Simulation summary

According to r²SCAN, Zr3IrGa5 [P-62m] has a heat of formation of -0.74 eV per atom.
At the r²SCAN level, CaCoIrAs2 [I-4m2] shows a Ca-3d N(E_F) per eV per Ca atom of 0.27, a Co-3d N(E_F) per eV per Co atom of 0.50, an Ir-5d N(E_F) per eV per Ir atom of 0.34, an As-4s N(E_F) per eV per As atom of 0.025 and an As-4p N(E_F) per eV per As atom of 0.21.
According to r²SCAN, Hf3VFe4 [P4/mmm] has a number of 5d electrons per hafnium atom in filled states of 3.2, a Hf 5d-band center vs. E_F (occupied states) of -2.39 eV, a number of 3d electrons per vanadium atom in filled states of 3.9, a V 3d-band center vs. E_F (occupied states) of -2.21 eV, a number of 3d electrons per iron atom in filled states of 6.8 and a Fe 3d-band center vs. E_F (occupied states) of -2.06 eV.
According to r²SCAN, MgZn2Se3 [P3m1] has a volume per atom of 23.8 Å^3/atom.